{"compound": "sodium neptunium tungsten oxide (NaNpW2O8)", "space_group": "I-4", "method": "r2SCAN", "hole mass (in the ab plane) [m_e]": 18}
{"compound": "Ca2B2O5", "space_group": "P21/c", "method": "r2SCAN", "hole mass (along b) [m_e]": 1.4, "hole mass (at 9° from [10−1]) [m_e]": 12}
{"compound": "Zr2At3Br3", "space_group": "P-62m", "method": "r2SCAN+rVV10", "hole mass (in the ab plane) [m_e]": 5.1, "hole mass (along c) [m_e]": 0.11}
{"compound": "thallium barium oxide (Tl2BaO2)", "space_group": "R-3m", "method": "r2SCAN+rVV10", "hole mass (in the ab plane) [m_e]": 0.93, "hole mass (along c) [m_e]": 0.54}
{"compound": "sodium strontium niobium oxide (NaSr3NbO6)", "space_group": "R-3c", "method": "r2SCAN", "hole mass (in the ab plane) [m_e]": 4.3, "hole mass (along c) [m_e]": 3.4}
{"compound": "NaFeF6", "space_group": "P42nm", "method": "r2SCAN+U", "hole mass (in the ab plane) [m_e]": 9.7, "hole mass (along c) [m_e]": 22}
{"compound": "SrGaO(BO3)", "space_group": "Pbam", "method": "r2SCAN", "hole mass (along b) [m_e]": 3.3, "hole mass (along c) [m_e]": 4.5, "hole mass (along a) [m_e]": 11}
{"compound": "CaPb2(BO3)2", "space_group": "C2/m", "method": "r2SCAN", "hole mass (along b) [m_e]": 0.65, "hole mass (at 2° from a) [m_e]": 4.2, "hole mass (at 2° from the normal to the ab plane) [m_e]": 11}
{"compound": "Li2HfBr6", "space_group": "P-31c", "method": "r2SCAN+rVV10", "hole mass (in the ab plane) [m_e]": 3.5, "hole mass (along c) [m_e]": 0.59}
{"compound": "cesium lead indium chloride (CsPbInCl6)", "space_group": "P312", "method": "r2SCAN+rVV10", "hole mass (in the ab plane) [m_e]": 22, "hole mass (along c) [m_e]": 40}
{"compound": "Rb8O3F2", "space_group": "C2/m", "method": "r2SCAN+rVV10", "hole mass (at 2° from c) [m_e]": 15}
{"compound": "C18H15Cl2N3O2", "space_group": "P-1", "method": "r2SCAN+rVV10", "hole mass (at 29° from [10−1]) [m_e]": 10, "hole mass (at 2° from [101]) [m_e]": 17}
{"compound": "CsSnI2Cl", "space_group": "Cm", "method": "r2SCAN+rVV10", "hole mass (along b) [m_e]": 0.049, "hole mass (along a) [m_e]": 0.053, "hole mass (along c) [m_e]": 0.20}
{"compound": "CmSbBr6", "space_group": "C2", "method": "r2SCAN+rVV10", "hole mass (at 18° from the normal to the bc plane) [m_e]": 1.3, "hole mass (at 18° from c) [m_e]": 2.6, "hole mass (along b) [m_e]": 3.4}
{"compound": "strontium niobium oxide (SrNb2O6)", "space_group": "P63/mcm", "method": "r2SCAN", "hole mass (in the ab plane) [m_e]": 4.8, "hole mass (along c) [m_e]": 1.8}
{"compound": "barium neodymium beryllium oxide (BaNd2BeO5)", "space_group": "P21/c", "method": "r2SCAN", "hole mass (along b) [m_e]": 1.5, "hole mass (along c) [m_e]": 3.3, "hole mass (along a) [m_e]": 3.8}
{"compound": "samarium dysprosium erbium nitride (Sm2DyErN4)", "space_group": "P2/m", "method": "r2SCAN", "hole mass (along b) [m_e]": 0.46, "hole mass (at 9° from the normal to the bc plane) [m_e]": 0.49, "hole mass (at 9° from c) [m_e]": 0.50}
{"compound": "C16H14O7", "space_group": "P-1", "method": "r2SCAN+rVV10", "hole mass (at 8° from [1−10]) [m_e]": 5.3, "hole mass (at 26° from a) [m_e]": 22}
{"compound": "sodium copper zirconium selenide (NaCuZrSe3)", "space_group": "Pnma", "method": "r2SCAN", "hole mass (along b) [m_e]": 0.35, "hole mass (along c) [m_e]": 2.0}
{"compound": "sodium lithium bromide (Na3LiBr4)", "space_group": "Cmmm", "method": "r2SCAN+rVV10", "hole mass (along c) [m_e]": 2.1, "hole mass (along b) [m_e]": 2.2, "hole mass (along a) [m_e]": 2.4}
{"compound": "MgCd4O5", "space_group": "I4/m", "method": "r2SCAN", "hole mass (in the ab plane) [m_e]": 3.3, "hole mass (along c) [m_e]": 0.68}
{"compound": "Bi2PoSe2", "space_group": "R3m", "method": "r2SCAN+rVV10", "hole mass (in the ab plane) [m_e]": 0.28, "hole mass (along c) [m_e]": 0.40}
{"compound": "gallium sulfide (Ga2S3)", "space_group": "Cm", "method": "r2SCAN+rVV10", "hole mass (along b) [m_e]": 0.44, "hole mass (at 27° from the normal to the ab plane) [m_e]": 6.0}
{"compound": "zirconium titanium oxide (ZrTi2O6)", "space_group": "P1", "method": "r2SCAN", "hole mass (at 11° from the normal to the bc plane) [m_e]": 2.0, "hole mass (at 16° from b) [m_e]": 4.5, "hole mass (at 12° from the normal to the ab plane) [m_e]": 6.5}
{"compound": "rubidium sodium protactinium sulfide (Rb2NaPaS4)", "space_group": "P2/m", "method": "r2SCAN+rVV10", "hole mass (at 4° from the normal to the ab plane) [m_e]": 1.4, "hole mass (along b) [m_e]": 1.8, "hole mass (at 4° from a) [m_e]": 5.5}
{"compound": "rutile VO2", "space_group": "P42/mnm", "method": "r2SCAN+U", "hole mass (in the ab plane) [m_e]": 2.9, "hole mass (along c) [m_e]": 1.3}
{"compound": "marrite (AgPbAsS3)", "method": "r2SCAN", "hole mass (at 19° from a) [m_e]": 0.79, "hole mass (along b) [m_e]": 3.3, "hole mass (at 19° from the normal to the ab plane) [m_e]": 4.1}
{"compound": "Bi2TeSe2", "space_group": "Immm", "method": "r2SCAN+rVV10", "hole mass (along b) [m_e]": 0.22, "hole mass (along c) [m_e]": 0.28, "hole mass (along a) [m_e]": 0.41}
{"compound": "C8H14Cl4CuN4S2", "space_group": "P-1", "method": "r2SCAN+rVV10", "hole mass (at 4° from [011]) [m_e]": 10, "hole mass (at 22° from [1−10]) [m_e]": 18, "hole mass (at 5° from [110]) [m_e]": 38}
{"compound": "rubidium gold chloride (Rb2AuCl)", "space_group": "Cmcm", "method": "r2SCAN+rVV10", "hole mass (along a) [m_e]": 0.41, "hole mass (along c) [m_e]": 0.81}
{"compound": "Sn4GeTe5", "space_group": "I4", "method": "r2SCAN+rVV10", "hole mass (in the ab plane) [m_e]": 0.088, "hole mass (along c) [m_e]": 0.19}
{"compound": "CaTi(PO4)2", "space_group": "C2/c", "method": "r2SCAN", "hole mass (along b) [m_e]": 3.4, "hole mass (at 24° from the normal to the ab plane) [m_e]": 4.9, "hole mass (at 4° from [10−1]) [m_e]": 26}